First-principles data

Ti₁₅TaO₃₂ (P-4m2) by r2SCAN+U → states at the Fermi level 0.099 per eV per atom
AgMnTeO6 (P-31c) by r²SCAN → states at the Fermi level 0.29 per eV per atom